Computed values

At the r²SCAN+rVV10 level, Rb3YBr6 [P2_1/c, #14] shows a unit-cell volume (Z = 2) of 756.6 Å³ and a volume per atom of 37.83 Å³.
According to r²SCAN+rVV10, CsHf12In3Bi3 [R-3m, #166] has a volume of the conventional unit cell (hexagonal axes, Z = 6) of 2829 Å³ and a volume per atom of 24.82 Å³.
According to GGA-PBEsol, Ru2Ni [P-3m1] has a cell volume V (3 atoms) of 37.73 Å³.
According to r²SCAN+D3(BJ), C6Cl6 [P21/c] has a unit-cell volume (Z = 2) of 438.7 Å³.
According to GGA-PBEsol, Al2AsSb [P3m1, #156] has a unit cell volume of 104.1 Å³ and a number of formula units Z of 1.
At the GGA-PBEsol level, BaMg2Au2 [I4/mmm, #139] shows a volume of the unit cell of 245.0 Å³, a number of atoms in the cell of 10 and a volume per atom of 24.50 Å³.
At the r²SCAN level, SrY3S4 [Cmmm, #65] shows a unit cell volume (16 atoms) of 357.6 Å³.
At the MACE-MPA-0 (machine-learned potential) level, ordered Na0.5Li0.5Ta0.5Nb0.5O3 [R3, #146] shows a volume of the conventional unit cell (hexagonal axes) of 354.8 Å³ and a number of atoms in the cell of 30.
According to revTPSS, La2Ni3Zn [Fmmm] has a volume of the conventional unit cell of 928.8 Å³ and a number of atoms in the cell of 48.
At the GGA-PBE level, vanadium dioxide(R) shows a cell volume V (6 atoms) of 60.07 Å³.
According to PET-OMat-S (machine-learned potential), Sr3Ni3Ga4 [R3m, #160] has a cell volume V (hexagonal axes, 30 atoms) of 656.1 Å³ and a volume per atom of 21.87 Å³.
According to r²SCAN, SrScRuO6 [P312, #149] has a unit-cell volume (9 atoms) of 127.4 Å³.
At the r²SCAN level, Sc3Ti2B4N3 [P6_3mc, #186] shows a volume of the unit cell (24 atoms) of 238.3 Å³ and a volume per atom of 9.930 Å³.
At the GGA-PBE level, SnPb3Ge4 [P3m1] shows a volume of the unit cell (16 atoms) of 519.3 Å³.
At the r²SCAN level, Ag2MgSiSeS3 [Cm, #8] shows a unit cell volume of 359.7 Å³ and a number of formula units Z of 2.
At the HSE06 level, MnAu5 [Cmmm] shows a conventional cell volume of 208.6 Å³, a number of atoms in the cell of 12 and a volume per atom of 17.38 Å³.